Calculated properties

We ran DFT-r2SCAN on the hafnium ruthenium telluride Hf6RuTe2 in P-62m and found that its Im ε_inter at ħω = 3 eV is 16 and its Im ε_inter at ħω = 5 eV is 9.5.

We ran r2SCAN+rVV10 on antiperovskite Pr3InN in Pm-3m and found that its Im ε_inter at ħω = 3 eV is 11 and its Im ε_inter at ħω = 5 eV is 7.5.